First-principles data

- BaFe4O7 (Pmmn): r²SCAN+U B0 106 GPa